Calculated properties

Q: What does r2SCAN + spin-orbit coupling give for electrons as charge carriers in LAMOX (P1, No. 1) (remark: The electrons are so heavy that they may hop rather than move in bands, which the calculation assumes)?
A: The highest power factor normalised by the relaxation time at 300 K is 1.7 ×10¹⁰ W/(m K² s), the highest power factor normalised by the relaxation time at 600 K is 1.5 ×10¹⁰ W/(m K² s) and the highest power factor normalised by the relaxation time at 900 K is 1.8 ×10¹⁰ W/(m K² s).

Q: What does r2SCAN + spin-orbit coupling give for electrons as charge carriers in FeRuP₄ (P2/m, No. 10) (remark: The undoped crystal's own electrons and holes change the coefficient by 10 μV/K or more up to 10¹⁹ per cm³ at 600 K and up to 10²⁰ at 900 K, and the second set's often at heavier doping and lower temperature too. Those values, of which some even have their sign reversed, hang on the gap, and on giving electrons and holes the same relaxation time. r2SCAN usually makes a gap too narrow. HSE06 gives these bands a gap of 1.11 eV)?
A: The highest power factor normalised by the relaxation time at 300 K is 13 ×10¹⁰ W/(m K² s), the highest power factor normalised by the relaxation time at 600 K is 33 ×10¹⁰ W/(m K² s) and the highest power factor normalised by the relaxation time at 900 K is 50 ×10¹⁰ W/(m K² s).

Task: estimate the r2SCAN + spin-orbit coupling result for electrons as charge carriers in NaLiSe (Pnma, No. 62).
Answer: highest power factor normalised by the relaxation time at 300 K 2.1 ×10¹⁰ W/(m K² s), highest power factor normalised by the relaxation time at 600 K 5.6 ×10¹⁰ W/(m K² s) and highest power factor normalised by the relaxation time at 900 K 10 ×10¹⁰ W/(m K² s)

Task: estimate the r2SCAN + spin-orbit coupling result for electrons as charge carriers in Sn₂SiS₄ (P2₁/c, No. 14).
Answer: highest power factor normalised by the relaxation time at 300 K 15 ×10¹⁰ W/(m K² s), highest power factor normalised by the relaxation time at 600 K 32 ×10¹⁰ W/(m K² s) and highest power factor normalised by the relaxation time at 900 K 38 ×10¹⁰ W/(m K² s)

Task: estimate the HSE06 + spin-orbit coupling result for electrons as charge carriers in BaSr₂(PO₄)₂ (R3̄m, No. 166).
Answer: highest power factor normalised by the relaxation time at 300 K 11 ×10¹⁰ W/(m K² s), highest power factor normalised by the relaxation time at 600 K 29 ×10¹⁰ W/(m K² s) and highest power factor normalised by the relaxation time at 900 K 49 ×10¹⁰ W/(m K² s)

Q: What does HSE06 + spin-orbit coupling give for electrons as charge carriers in YAgOTe (P4/nmm, No. 129)?
A: The highest power factor normalised by the relaxation time at 300 K with a Seebeck coefficient of magnitude no less than 100 microvolts per K is 23 ×10¹⁰ W/(m K² s).

Task: estimate the r2SCAN + spin-orbit coupling result for holes in the valence band of NaZn(SO₄)F (C2/c, No. 15).
Answer: highest power factor normalised by the relaxation time at 300 K 21 ×10¹⁰ W/(m K² s), highest power factor normalised by the relaxation time at 600 K 25 ×10¹⁰ W/(m K² s) and highest power factor normalised by the relaxation time at 900 K 25 ×10¹⁰ W/(m K² s)

Q: What does r2SCAN + spin-orbit coupling give for electrons as charge carriers in YSc(AsO₄)₂ (I4̄m2, No. 119)?
A: The highest power factor normalised by the relaxation time at 300 K is 7.7 ×10¹⁰ W/(m K² s), the highest power factor normalised by the relaxation time at 600 K is 23 ×10¹⁰ W/(m K² s) and the highest power factor normalised by the relaxation time at 900 K is 36 ×10¹⁰ W/(m K² s).

Q: What does HSE06 + spin-orbit coupling give for holes in BeZnGe2As4 (I-42m)?
A: The highest power factor normalised by the relaxation time at 300 K is 7.6 ×10¹⁰ W/(m K² s), the highest power factor normalised by the relaxation time at 600 K is 28 ×10¹⁰ W/(m K² s) and the highest power factor normalised by the relaxation time at 900 K is 57 ×10¹⁰ W/(m K² s).

Q: What does HSE06 + spin-orbit coupling give for electrons in LiTi2(PO4)3 (R-3c) (remark: The electrons are so heavy that they may hop rather than move in bands, which the calculation assumes)?
A: The highest power factor normalised by the relaxation time at 300 K is 5.0 ×10¹⁰ W/(m K² s), the highest power factor normalised by the relaxation time at 600 K is 6.9 ×10¹⁰ W/(m K² s) and the highest power factor normalised by the relaxation time at 900 K is 7.9 ×10¹⁰ W/(m K² s).

Task: estimate the r2SCAN + spin-orbit coupling result for electrons as charge carriers in PtSnS₄ (C2/m, No. 12).
Answer: highest power factor normalised by the relaxation time at 300 K 30 ×10¹⁰ W/(m K² s), highest power factor normalised by the relaxation time at 600 K 61 ×10¹⁰ W/(m K² s) and highest power factor normalised by the relaxation time at 900 K 76 ×10¹⁰ W/(m K² s)

Task: estimate the HSE06 + spin-orbit coupling result for holes in the valence band of Sb₃O₄Cl (P2/c, No. 13).
Answer: highest power factor normalised by the relaxation time at 300 K 15 ×10¹⁰ W/(m K² s), highest power factor normalised by the relaxation time at 600 K 27 ×10¹⁰ W/(m K² s) and highest power factor normalised by the relaxation time at 900 K 33 ×10¹⁰ W/(m K² s)

Task: estimate the r2SCAN + spin-orbit coupling result for electrons as charge carriers in wakefieldite-(Nd) (neodymium vanadate).
Answer: highest power factor normalised by the relaxation time at 300 K 4.3 ×10¹⁰ W/(m K² s), highest power factor normalised by the relaxation time at 600 K 12 ×10¹⁰ W/(m K² s) and highest power factor normalised by the relaxation time at 900 K 19 ×10¹⁰ W/(m K² s)

Task: estimate the HSE06 + spin-orbit coupling result for electrons as charge carriers in Sr₂Ge₃O₈ (C2/m, No. 12).
Answer: highest power factor normalised by the relaxation time at 300 K 2.6 ×10¹⁰ W/(m K² s), highest power factor normalised by the relaxation time at 600 K 7.2 ×10¹⁰ W/(m K² s) and highest power factor normalised by the relaxation time at 900 K 13 ×10¹⁰ W/(m K² s)

Q: What does r2SCAN + spin-orbit coupling give for electrons as charge carriers in Ca₂MgBiN (P4/mmm, No. 123) (remark: The undoped crystal's own electrons and holes change the coefficient by 10 μV/K or more up to 10¹⁹ per cm³ at 300 K, up to 10¹⁹ at 600 K and up to 10²⁰ at 900 K, and the second set's often at heavier doping and lower temperature too. Those values, of which some even have their sign reversed, hang on the overlap, and on giving electrons and holes the same relaxation time. r2SCAN can close a real gap. HSE06 gives these bands no gap)?
A: The highest power factor normalised by the relaxation time at 300 K is 2.7 ×10¹⁰ W/(m K² s), the highest power factor normalised by the relaxation time at 600 K is 10 ×10¹⁰ W/(m K² s) and the highest power factor normalised by the relaxation time at 900 K is 21 ×10¹⁰ W/(m K² s).

Task: estimate the r2SCAN + spin-orbit coupling result for electrons as charge carriers in scandium triiodide (R3̄, No. 148).
Answer: highest power factor normalised by the relaxation time at 300 K 18 ×10¹⁰ W/(m K² s), highest power factor normalised by the relaxation time at 600 K 22 ×10¹⁰ W/(m K² s) and highest power factor normalised by the relaxation time at 900 K 20 ×10¹⁰ W/(m K² s)